First-principles data

| formula | space group | method | remark | result |
|---|---|---|---|---|
| orthorhombic Cu2GeTe4Zn | Ama2 | DFT-r2SCAN | - | distance from zinc to the furthest atom in its first coordination sphere 2.661 Å |
| InPd4Sb3 | Imm2 | r2SCAN+SOC | doubtful: it includes the strain energy of another functional's geometry | formation energy from the elements -0.47 eV/atom |